Calculated properties

CaSrBaS3 (space group C2/m, No. 12)
functional: r²SCAN+D4
volume per atom: 27.6 Å³/atom

InIr4Sc3 (space group R-3m, No. 166)
functional: r2SCAN
B0: 187 GPa

AlCl4 (space group C2/m, No. 12)
functional: r²SCAN+rVV10
hole density-of-states effective mass: 16 m₀
effective density of states in the valence band at 300 K: 1.6e+21 per cm³
energy spacing of the two uppermost valence bands: 0.00 eV

Ge4Te3Se (space group R3m, No. 160)
functional: r²SCAN + spin-orbit coupling
remark: The undoped crystal's own electrons and holes change the coefficient by 10 μV/K or more up to 10¹⁹ per cm³ at 600 K and up to 10²⁰ at 900 K, and the second set's often at heavier doping and lower temperature too. Those values hang on the gap, and on giving electrons and holes the same relaxation time. r2SCAN usually makes a gap too narrow. HSE06 gives these bands a gap of 0.42 eV
undoped electrical conductivity over relaxation time along the a axis at 300 K: 0.015 ×10¹⁸ per Ω m s
undoped electrical conductivity over relaxation time along the a axis at 600 K: 0.64 ×10¹⁸ per Ω m s
undoped electrical conductivity over relaxation time along the a axis at 900 K: 2.8 ×10¹⁸ per Ω m s
intrinsic electrical conductivity in the c direction divided by the relaxation time at 300 K: 0.019 ×10¹⁸ per Ω m s
intrinsic electrical conductivity in the c direction divided by the relaxation time at 600 K: 0.65 ×10¹⁸ per Ω m s
intrinsic electrical conductivity in the c direction divided by the relaxation time at 900 K: 2.5 ×10¹⁸ per Ω m s

Gd2CoAl4Ge2 (space group I4/mmm)
functional: r2SCAN
Al 3p orbital occupancy per atom: 2.0
centroid of the occupied Al 3p PDOS (EF = 0): -3.91 eV
Ge 4s orbital occupancy per atom: 1.3
centroid of the occupied Ge 4s PDOS (EF = 0): -8.76 eV
Ge 4p orbital occupancy per atom: 2.9
centroid of the occupied Ge 4p PDOS (EF = 0): -2.89 eV

HgAg2GeTe2Se2 (space group C2, No. 5), Vac_Se, defect formation energy minimized over growth conditions
functional: r²SCAN+rVV10 with HSE06 band edges
remark: further charges may be stable
formation energy E_f of the defect with charge 0 for a Fermi level at the top of the valence band: 0.92 eV

HfS2 (space group R-3m, No. 166), N_S
functional: HSE06
remark: further charges may be stable
(1+/1−) thermodynamic transition level above the valence band edge: 0.04 eV
(1+/1−) thermodynamic transition level below the conduction band edge: 1.74 eV

trigonal Ta2C(0001) on top of tetragonal AgLaOS(001)
functional: r²SCAN+rVV10
shortest interfacial contact distance: 2.43 angstrom
potential step due to the interface dipole: 0.228 eV

Ti2Hf3S5Se5 (space group Cm, No. 8), (010) in-plane biaxial strain of -3%
functional: r²SCAN+D3(BJ)
maximum distance from Se to its first-shell neighbors: 2.670 angstrom
perpendicular strain ε⊥ along the (010) normal: 0.917 %

C10H10Cl6CoN2 (space group P-1, No. 2)
functional: HSE06
theoretical direct band gap: 3.45 eV

Ni4Y2GeAs3 (space group P-4m2, No. 115)
functional: r2SCAN
ρλ product along the least favorable axis: 26.4 ×10⁻¹⁶ Ω m²

AgTbAs2 (space group Pnma, No. 62)
functional: r2SCAN
avg. Bader vol. (Tb): 16.9 Å^3
avg. Bader vol. (Ag): 17.8 Å^3
avg. Bader vol. (As): 24.0 Å^3

Sn2Zn2SbP3 (space group C2, No. 5), electrons in the conduction band
functional: HSE06 + spin-orbit coupling
maximum PF/τ at 300 K with a Seebeck coefficient of at least 100 μV/K in magnitude: 1.4 ×10¹⁰ W/(m K² s)
maximum PF/τ at 600 K with a Seebeck coefficient of at least 100 μV/K in magnitude: 26 ×10¹⁰ W/(m K² s)

Mg2BaLi2Ge2 (space group R-3m, No. 166), holes
functional: r²SCAN + spin-orbit coupling
remark: The undoped crystal's own electrons and holes change the coefficient by 10 μV/K or more up to 10²⁰ per cm³ at 300 K, up to 10²⁰ at 600 K and up to 10²⁰ at 900 K, and the second set's often at heavier doping and lower temperature too. Those values, of which some even have their sign reversed, hang on the overlap, and on giving electrons and holes the same relaxation time. r2SCAN can close a real gap. HSE06 gives these bands no gap
thermoelectric power at 600 K and a carrier density of 1e+18 cm⁻³: -36 μV/K
thermoelectric power at 600 K and a carrier density of 1e+19 cm⁻³: -32 μV/K
thermoelectric power at 600 K and a carrier density of 1e+20 cm⁻³: 11 μV/K
thermoelectric power at 600 K and a carrier density of 1e+21 cm⁻³: 51 μV/K

NiNaIO6 (space group P312, No. 149), at T = 300 K
functional: r2SCAN
cutoff frequency for 50% of the phonon heat transport in 100 nm grains: 97 cm-1
cutoff frequency for 90% of the phonon heat transport in 100 nm grains: 248 cm-1

Fe2CeBr8 (space group C2/m, No. 12)
functional: r²SCAN+U+rVV10
density-of-states mass of conduction electrons: 17 m₀
CB effective density of states at 300 K: 1.8e+21 per cm³
energy separation to the next conduction band of the same spin: 0.14 eV
effective mass of a hole (m*h): 20 m₀
hole density-of-states effective mass: 13 m₀
effective density of states in the valence band at 300 K: 1.2e+21 per cm³